Calculated properties

formula  symmetry  method  result
Sc2Zr2Zn  I4/mmm  DFT (r2SCAN)  unscreened Drude plasma energy 3.11 eV; lowest of the three principal unscreened plasma energies 1.84 eV; lowest plasmon energy 14.47 eV; LSPR quality factor −ε′/ε″ (λ = 633 nm) 0.43; α$_s$ (opaque sample) 38 %; visible light transmittance of a 10 nm film 34 %
EuPdP  P63/mmc  DFT (r2SCAN)  unscreened Drude plasma energy 3.73 eV; lowest of the three principal unscreened plasma energies 1.39 eV; lowest plasmon energy 13.97 eV; α$_s$ (opaque sample) 49 %; visible light transmittance of a 10 nm film 42 %; width of the hyperbolic region 0.13 eV
strontium nickel phosphide (SrNi$_2$P$_4$)  Fddd  DFT (r2SCAN)  unscreened Drude plasma energy 2.88 eV; lowest of the three principal unscreened plasma energies 2.47 eV; lowest plasmon energy 17.70 eV; α$_s$ (opaque sample) 55 %; visible light transmittance of a 10 nm film 34 %; width of the hyperbolic region 0.00 eV
intermetallic Ba$_2$Pt$_3$InSn$_4$  P-4m2  DFT (r2SCAN)  unscreened Drude plasma energy 4.48 eV; lowest of the three principal unscreened plasma energies 3.22 eV; lowest plasmon energy 11.72 eV; LSPR quality factor −ε′/ε″ (λ = 633 nm) 0.35; α$_s$ (opaque sample) 42 %; visible light transmittance of a 10 nm film 35 %